[r2SCAN] tetragonal Rh2In2Ga (space group P4/mbm, No. 127): Vzz at the Rh nucleus = 3.98 ×10²¹ V/m², EFG asymmetry parameter η at the Rh site = 0.07, Vzz at the In nucleus = 12.9 ×10²¹ V/m², EFG asymmetry parameter η at the In site = 0.94, abs(CQ) for In = 240 MHz, highest ν_NQR(In) = 37.0 MHz
[r2SCAN] tetragonal Cr2Ir3Zn (space group P4/mmm, No. 123): Vzz at the Cr nucleus = -1.57 ×10²¹ V/m², EFG asymmetry parameter η at the Cr site = 0.00, abs(CQ) for Cr = 5.69 MHz, highest ν_NQR(Cr) = 2.84 MHz, Vzz at the Zn nucleus = -1.17 ×10²¹ V/m², EFG asymmetry parameter η at the Zn site = 0.00
[r2SCAN] hexagonal Zr2V3Pt (space group P63/mmc, No. 194): Vzz at the Zr nucleus = -3.39 ×10²¹ V/m², EFG asymmetry parameter η at the Zr site = 0.11, abs(CQ) for Zr = 14.4 MHz, highest ν_NQR(Zr) = 4.32 MHz, Vzz at the V nucleus = -2.10 ×10²¹ V/m², EFG asymmetry parameter η at the V site = 0.64
[r2SCAN] rhombohedral Sc8CP3Te3 (space group R-3m, No. 166): Vzz at the C nucleus = 0.15 ×10²¹ V/m², EFG asymmetry parameter η at the C site = 0.00, Vzz at the P nucleus = -1.18 ×10²¹ V/m², EFG asymmetry parameter η at the P site = 0.53, Vzz at the Te nucleus = 7.54 ×10²¹ V/m², EFG asymmetry parameter η at the Te site = 0.61
[r2SCAN] monoclinic NiPt5 (space group C2/m, No. 12): Vzz at the Ni nucleus = -3.48 ×10²¹ V/m², abs(CQ) for Ni = 13.6 MHz, highest ν_NQR(Ni) = 6.82 MHz
[r2SCAN] trigonal Cr2Al (space group P-3m1, No. 164): Vzz at the Cr nucleus = -0.39 ×10²¹ V/m², EFG asymmetry parameter η at the Cr site = 0.00, abs(CQ) for Cr = 1.42 MHz, highest ν_NQR(Cr) = 0.710 MHz, Vzz at the Al nucleus = 1.37 ×10²¹ V/m², EFG asymmetry parameter η at the Al site = 0.00
[r2SCAN] monoclinic Bi3O4Cl (space group C2/c, No. 15): Vzz at the Cl nucleus = 2.65 ×10²¹ V/m², EFG asymmetry parameter η at the Cl site = 0.85, abs(CQ) for Cl = 5.23 MHz, highest ν_NQR(Cl) = 2.91 MHz
[r2SCAN] Ba2Pd6AuP (space group C2/m): Vzz at the Ba nucleus = 1.56 ×10²¹ V/m², abs(CQ) for Ba = 8.91 MHz, highest ν_NQR(Ba) = 4.49 MHz, Vzz at the P nucleus = -4.72 ×10²¹ V/m², EFG asymmetry parameter η at the P site = 0.39
[r2SCAN] Ba5SrIn4 (space group P4/mmm): Vzz at the Sr nucleus = 2.67 ×10²¹ V/m², EFG asymmetry parameter η at the Sr site = 0.00, abs(CQ) for Sr = 19.7 MHz, highest ν_NQR(Sr) = 3.28 MHz
[r2SCAN] trigonal Ac2H2TeSe (space group P-3m1, No. 164): Vzz at the Te nucleus = 7.66 ×10²¹ V/m², EFG asymmetry parameter η at the Te site = 0.00, Vzz at the Se nucleus = 1.93 ×10²¹ V/m², EFG asymmetry parameter η at the Se site = 0.00
[r2SCAN] TiNbNi14 (space group P4/mmm): Vzz at the Ti nucleus = -0.39 ×10²¹ V/m², EFG asymmetry parameter η at the Ti site = 0.00, abs(CQ) for Ti = 2.30 MHz, highest ν_NQR(Ti) = 0.494 MHz, Vzz at the Nb nucleus = -0.63 ×10²¹ V/m², EFG asymmetry parameter η at the Nb site = 0.00
[r2SCAN] hexagonal RbAgSeO4 (space group P63, No. 173): Vzz at the Se nucleus = -1.02 ×10²¹ V/m², EFG asymmetry parameter η at the Se site = 0.00
[r2SCAN] monoclinic Cu3Ga2 (space group C2/m, No. 12): Vzz at the Ga nucleus = 2.38 ×10²¹ V/m², EFG asymmetry parameter η at the Ga site = 0.82, abs(CQ) for Ga = 9.84 MHz, highest ν_NQR(Ga) = 5.44 MHz
[r2SCAN] rhombohedral MgSiF6 (space group R-3, No. 148): Vzz at the F nucleus = 13.9 ×10²¹ V/m², EFG asymmetry parameter η at the F site = 0.09
[r2SCAN] orthorhombic La2Pt3Au4 (space group Fmmm, No. 69): Vzz at the La nucleus = 8.78 ×10²¹ V/m², EFG asymmetry parameter η at the La site = 0.14, abs(CQ) for La = 43.7 MHz, highest ν_NQR(La) = 9.35 MHz
[r2SCAN] orthorhombic Gd2Rh2Cd (space group Immm, No. 71): Vzz at the Gd nucleus = -7.17 ×10²¹ V/m², EFG asymmetry parameter η at the Gd site = 0.88, abs(CQ) for Gd = 220 MHz, highest ν_NQR(Gd) = 124 MHz, Vzz at the Rh nucleus = 9.80 ×10²¹ V/m², EFG asymmetry parameter η at the Rh site = 0.80
[r2SCAN] tetragonal Y4Ni3Ga16 (space group P4/mmm, No. 123): Vzz at the Y nucleus = 2.66 ×10²¹ V/m², EFG asymmetry parameter η at the Y site = 0.81
[r2SCAN+U+rVV10] C4H9Li2MoNO9 (space group C2/m): Vzz at the Mo nucleus = 11.7 ×10²¹ V/m², EFG asymmetry parameter η at the Mo site = 0.12, abs(CQ) for Mo = 6.23 MHz, highest ν_NQR(Mo) = 1.86 MHz, Vzz at the N nucleus = -7.06 ×10²¹ V/m², EFG asymmetry parameter η at the N site = 0.43
[r2SCAN] tetragonal La2Rh5GaB2 (space group P4/mbm, No. 127): Vzz at the La nucleus = 30.0 ×10²¹ V/m², EFG asymmetry parameter η at the La site = 0.29, abs(CQ) for La = 149 MHz, highest ν_NQR(La) = 31.8 MHz, Vzz at the Ga nucleus = 6.30 ×10²¹ V/m², EFG asymmetry parameter η at the Ga site = 0.00
[r2SCAN] TlNiIO6 (space group P312): Vzz at the Tl nucleus = -4.37 ×10²¹ V/m², EFG asymmetry parameter η at the Tl site = 0.00, Vzz at the I nucleus = 1.85 ×10²¹ V/m², EFG asymmetry parameter η at the I site = 0.00, abs(CQ) for I = 30.8 MHz, highest ν_NQR(I) = 9.23 MHz
[r2SCAN] cubic HfTa3C4 (space group Pm-3m, No. 221): Vzz at the Hf nucleus = 0.00 ×10²¹ V/m², Vzz at the Ta nucleus = 5.03 ×10²¹ V/m², EFG asymmetry parameter η at the Ta site = 0.00, abs(CQ) for Ta = 385 MHz, highest ν_NQR(Ta) = 82.6 MHz
[r2SCAN] tetragonal RhInSn (space group I4/mmm, No. 139): Vzz at the Rh nucleus = -2.35 ×10²¹ V/m², EFG asymmetry parameter η at the Rh site = 0.00, Vzz at the In nucleus = 22.8 ×10²¹ V/m², EFG asymmetry parameter η at the In site = 0.83, abs(CQ) for In = 425 MHz, highest ν_NQR(In) = 66.7 MHz
[r2SCAN+U] KMnAlO4 (space group P2/m): Vzz at the K nucleus = -5.86 ×10²¹ V/m², EFG asymmetry parameter η at the K site = 0.45, abs(CQ) for K = 8.54 MHz, highest ν_NQR(K) = 4.41 MHz, Vzz at the Mn nucleus = -3.14 ×10²¹ V/m², EFG asymmetry parameter η at the Mn site = 0.62
[r2SCAN+rVV10] cubic Cs3Sn4Br12 (space group Im-3m, No. 229): Vzz at the Cs nucleus = 0.59 ×10²¹ V/m², EFG asymmetry parameter η at the Cs site = 0.25, abs(CQ) for Cs = 0.049 MHz, highest ν_NQR(Cs) = 0.010 MHz, Vzz at the Sn nucleus = 1.25 ×10²¹ V/m², EFG asymmetry parameter η at the Sn site = 0.00